DFT results

Formula, Space group, System, Functional, Remark, Result, experiment
Ba2O6SbTl, "I4/m, #87", at p = 8 GPa, HSE, -, lattice parameter a 5.799 Å; unit cell dimension c 8.343 Å; theoretical density 8.249 g/cm^3; mean NN distance 2.137 Å; min. O–1NN distance 1.962 Å; longest O bond length in the first coordination shell 2.180 Å, -
HfS2Se4Zr2, "P3m1, #156", "(0001) biaxial strain, ε = +1.5%", r2SCAN+D3(BJ), -, lattice parameter a 3.791 Å; unit cell dimension c 18.11 Å; theoretical density 5.461 g/cm^3; mean NN distance 2.638 Å; min. Hf–1NN distance 2.563 Å; longest Hf bond length in the first coordination shell 2.690 Å, -
Al4CuNi2Pt, "P4mm, #99", -, r²SCAN, -, lattice parameter a 2.931 Å; unit cell dimension c 11.83 Å; theoretical density 7.907 g/cm^3; mean NN distance 2.522 Å, -
Cu3Pt5, "P1, #1", "substitutional palladium on the platinum site (PdPt) (site 4 of 5), site fraction 1/15", r²SCAN, -, lattice parameter a 4.683 Å; unit cell dimension b 4.692 Å; unit cell dimension c 5.407 Å; mean dopant–neighbour distance over the 12 closest atoms 2.710 Å; relative change in volume per atom -0.145 %, -
Al4GeO10Si, "Amm2, #38", -, r²SCAN, -, lattice parameter a 9.267 Å; unit cell dimension b 3.553 Å; unit cell dimension c 9.257 Å; theoretical density 4.017 g/cm^3; mean NN distance 1.800 Å, -
alpha-Fe, -, -, r²SCAN, -, lattice parameter a 2.861 Å, a = 2.86 Å
Co2AsO4Cl, P21/m, "Ge substituting for As, 1 in 4", r²SCAN, -, lattice parameter a 4.944 Å; unit cell dimension b 6.632 Å; unit cell dimension c 6.768 Å; mean dopant–neighbour distance over the 4 closest atoms 1.755 Å; relative change in volume per atom -0.346 %, -
Hg2MnZnS2Se2, P1, -, r²SCAN, -, lattice parameter a 4.109 Å; unit cell dimension b 7.139 Å; unit cell dimension c 7.859 Å; theoretical density 6.239 g/cm^3; mean NN distance 2.464 Å; min. Zn–1NN distance 2.369 Å, -
Co2PbSn3, "Fmm2, #42", at p = 6 GPa, r²SCAN, -, lattice parameter a 5.397 Å; unit cell dimension b 8.931 Å; unit cell dimension c 8.841 Å; theoretical density 10.62 g/cm^3; mean NN distance 2.683 Å; min. Pb–1NN distance 2.734 Å, -
CaN3Ru, "Cmcm, #63", -, r²SCAN, -, lattice parameter a 3.953 Å; unit cell dimension b 11.91 Å; unit cell dimension c 5.802 Å; theoretical density 4.456 g/cm^3; mean NN distance 1.724 Å, -
AlIn2N2P, "C2, #5", -, r²SCAN, -, lattice parameter a 5.125 Å; unit cell dimension b 15.32 Å; unit cell dimension c 3.550 Å; theoretical density 5.216 g/cm^3; mean NN distance 2.138 Å; average bond length from In to its 4 closest atoms 2.263 Å, -
InMg7, "C2/m, #12", "substitutional zinc on the indium site (ZnIn), site fraction 1/4", r²SCAN, -, lattice parameter a 6.316 Å; unit cell dimension b 6.295 Å; unit cell dimension c 9.444 Å; mean dopant–neighbour distance over the 12 closest atoms 3.085 Å; relative change in volume per atom -1.373 %, -
CrNi3Pt4, "C2/m, #12", -, r²SCAN, -, lattice parameter a 5.407 Å; unit cell dimension b 5.408 Å; unit cell dimension c 7.811 Å, -
F5Nb, "P4/n, #85", at p = 1.5 GPa, HSE06+D3, -, lattice parameter a 6.189 Å; unit cell dimension c 4.165 Å; theoretical density 3.912 g/cm^3; mean NN distance 1.855 Å; min. F–1NN distance 1.850 Å; longest F bond length in the first coordination shell 1.883 Å, "F5Nb (monoclinic, C2/m) at ambient pressure: density 3.54 g/cm³ (calculated from X-ray cell)"
Ga2In2S2SeTe, "Pm, #6", -, GGA-PBEsol, -, lattice parameter a 4.690 Å; unit cell dimension b 3.971 Å; unit cell dimension c 10.43 Å; theoretical density 5.469 g/cm^3; mean NN distance 2.452 Å; conventional-cell β 90.70 degrees, -
C3HfNbTa, "P3m1, #156", "substitutional boron on the carbon site (BC) (site 5 of 6), site fraction 1/24", r²SCAN, -, lattice parameter a 3.170 Å; unit cell dimension c 16.01 Å; relative change in volume per atom 0.438 %, -
BiO12Pb3V3, "Cc, #9", -, HSE, -, lattice parameter a 10.887 Å; unit cell dimension b 15.404 Å; unit cell dimension c 9.412 Å; lattice angle β 125.33 degrees, -
Ni6In2N, Fm-3m, "Sn substituting for In, 1 in 8", r²SCAN, -, lattice parameter a 7.535 Å; mean dopant–neighbour distance over the 12 closest atoms 2.648 Å; relative change in volume per atom 0.134 %, -
Ga2Al2N3P, P3m1, +1.6% biaxial strain in the (0001) plane, r²SCAN, -, lattice parameter a 3.350 Å; unit cell dimension c 10.76 Å; theoretical density 4.232 g/cm^3; mean NN distance 1.967 Å; min. Ga–1NN distance 1.972 Å; longest Ga bond length in the first coordination shell 2.206 Å, -
LaAg2GeSi, I4mm, -, r²SCAN, -, lattice parameter a 4.336 Å; unit cell dimension c 10.81 Å; theoretical density 7.438 g/cm^3; mean NN distance 2.649 Å; min. Ge–1NN distance 2.395 Å; longest Ge bond length in the first coordination shell 2.691 Å, -
Al4O7V, "Cmcm, #63", "substitutional niobium on the vanadium site (Nb_V), site fraction 1/4", r²SCAN, -, lattice parameter a 12.81 Å; unit cell dimension b 7.131 Å; unit cell dimension c 6.028 Å; mean dopant–neighbour distance over the 5 closest atoms 2.242 Å; relative change in volume per atom 0.637 %, -
Al4InP2Sb3, Imm2, -, HSE, -, lattice parameter a 4.198 Å; unit cell dimension b 21.11 Å; unit cell dimension c 5.971 Å; theoretical density 4.079 g/cm^3; mean NN distance 2.489 Å; min. Al–1NN distance 2.373 Å, -
tetragonal BaO4W, -, -, HSE, -, lattice parameter a 5.657 Å; unit cell dimension c 12.725 Å, "a = 5.614, c = 12.715 Å (tetragonal)"
Ca5Ir3S12, P-62m, -, r²SCAN, -, lattice parameter a 11.25 Å; unit cell dimension c 3.709 Å; theoretical density 4.748 g/cm^3; mean NN distance 2.489 Å; min. Ca–1NN distance 2.756 Å; longest Ca bond length in the first coordination shell 2.925 Å, -
In2P4Sr3, "Pnnm, #58", "substitutional thallium on the indium site (TlIn), x_Tl = 12.5%", HSE, -, lattice parameter a 6.927 Å; unit cell dimension b 16.32 Å; unit cell dimension c 4.303 Å; mean dopant–neighbour distance over the 4 closest atoms 2.661 Å; relative change in volume per atom 0.158 %, -
GaIn4P3Sb2, "R3m, #160", "(11-20) biaxial strain, ε = +1.6%", r²SCAN, -, lattice parameter a 4.333 Å; unit cell dimension c 53.95 Å; theoretical density 4.982 g/cm^3; mean NN distance 2.607 Å; min. Sb–1NN distance 2.680 Å; longest Sb bond length in the first coordination shell 2.856 Å, -
Ge2HfNbNi, "C2/m, #12", -, r²SCAN, -, lattice parameter a 9.647 Å; unit cell dimension b 3.898 Å; unit cell dimension c 9.458 Å, -
Rb2LiRhBr6, P-3m1, +1% uniaxial strain along [11-20], r²SCAN, -, lattice parameter a 7.380 Å; unit cell dimension c 6.426 Å; theoretical density 4.138 g/cm^3; mean NN distance 2.746 Å; min. Rb–1NN distance 3.604 Å; longest Rb bond length in the first coordination shell 3.730 Å, -
Ag2GaSnSr, "Imm2, #44", -, GGA-PBEsol, -, lattice parameter a 4.334 Å; unit cell dimension b 4.479 Å; unit cell dimension c 11.70 Å; theoretical density 7.189 g/cm^3; mean NN distance 2.770 Å, -
davemaoite (CaO3Si), "Pm-3m, #221", "substitutional palladium on the calcium site (PdCa), x_Pd = 25%", r²SCAN, "doubtful: the cells may differ in a second way, such as a distortion that only some of them made, so their differences needn't come from the stated change", lattice parameter a 3.585 Å; mean dopant–neighbour distance over the 12 closest atoms 2.569 Å; relative change in volume per atom 0.855 %, -
Cd3MgSe2Te2, "Cmmm, #65", -, r²SCAN, -, lattice parameter a 8.298 Å; unit cell dimension b 11.71 Å; unit cell dimension c 4.159 Å; theoretical density 6.366 g/cm^3; mean NN distance 2.866 Å, -
Bi2O2Se, "I4/mmm, #139", "substitutional gallium on the bismuth site (GaBi), x_Ga = 25%", HSE, -, lattice parameter a 3.844 Å; unit cell dimension c 12.41 Å; mean dopant–neighbour distance over the 4 closest atoms 1.898 Å; relative change in volume per atom -0.291 %, -